Computed values

Ni$_{2}$PdCu$_{6}$ (P-6m2, no. 187) was studied in r2SCAN with spin–orbit coupling, where its nickel orbital moment m$_{orb}$ for S ∥ a equals 0.032 μ_B.
BaLaNi2As2 (P-3m1) was studied in TPSS (remark: doubtful: it includes the strain energy of another functional's geometry), where its formation energy from the elements equals -0.9 eV/atom.
Within DD-RSH-CAM, substitutional Te on the Sb site in PtSiSb (Pbca, no. 61) is found to have a charge-state transition level (0/+1) referenced to the VBM of 0.16 eV and a charge-state transition level (0/+1) under the CBM of 0.00 eV.
KRhIO6 (P312) was studied in DFT-r2SCAN, where its zz component of the K electric-field-gradient tensor in its principal axis system equals -2.46 ×10²¹ V/m², its K quadrupolar asymmetry parameter η$_{Q}$ equals 0.12, its size of the K NMR quadrupolar coupling C$_{Q}$ equals 3.59 MHz, its highest K NQR frequency equals 1.80 MHz, its zz component of the Rh electric-field-gradient tensor in its principal axis system equals -16.9 ×10²¹ V/m² and its Rh quadrupolar asymmetry parameter η$_{Q}$ equals 0.31.
Within SevenNet-l3i5 (machine-learned potential), Y$_{2}$Cu$_{2}$Ga (Cmmm, no. 65) is found to have a formation energy from the elements of -0.4 eV/atom.
CaMg3Ti4N8 (P1) was studied in DFT-r2SCAN, where its V/N equals 13 Å3/atom.
MgGaAlSnN$_{4}$ (I-4, no. 82) was studied in DFT-HSE06, where its calculated min. direct gap equals 2.92 eV.
Ni$_{4}$Pd$_{5}$Pt$_{2}$ (C2/m, no. 12) was studied in DFT-r2SCAN, where its plasma frequency equals 4.41 eV, its RMS Fermi velocity equals 3.72 ×10⁵ m/s, its electrical resistivity times electron MFP equals 12.3 ×10⁻¹⁶ Ω m², its smallest intraband plasma frequency equals 4.29 eV, its plasma frequency along the direction where it is highest equals 4.62 eV and its ρλ along the most favorable axis equals 11.9 ×10⁻¹⁶ Ω m².
Within DFT-PBEsol, a neutral F vacancy (site 1 of 2) in NbS2F2 (P-1) (30-atom cell) is found to have a total magnetic moment per cell of 1 μ_B and a highest spin magnetic moment among all atomic sites of 0.795 μ_B.
Within HSE12s, Rh$_{2}$ZnGa (P4/mmm, no. 123) is found to have a frequency of the lowest Γ-point optical mode (negative values denote imaginary frequencies) of 134.5 1/cm.
Within r2SCAN shifted to the HSE06 gap, SrLuIO$_{6}$ (P-31c, no. 163) is found to have a lowest photon energy with direct absorption coefficient α$_{dir}$ ≥ 1 μm⁻¹ of 4.97 eV, a calculated excess of the optical onset over the energy gap of 0.52 eV, a lowest photon energy with direct absorption coefficient α$_{dir}$ ≥ 10 μm⁻¹ of 5.46 eV, an α$_{dir}$(589 nm) of 0.00 per μm and a maximum theoretical PV efficiency for a 0.5-micrometer-thick absorber (direct absorption only) of 0.0 %.
KLaSiO$_{4}$ (Pnma, no. 62) was studied in DFT-HSE06, where its V/N equals 16 Å3/atom.